Within DFT-r2SCAN, monoclinic Cd3CuO4 in C2/m (remark: other calculations of this phase find no net moment) is found to have a total spin moment of 1.01 μB per formula unit.
Within DFT-PBEsol, tetragonal FeCo4Zn5 in P4/mmm (remark: doubtful: it relaxed to a cell whose proportions differ from the given one's by over 8%; another spin order may be lower) is found to have a net moment of 6.57 μB/formula unit.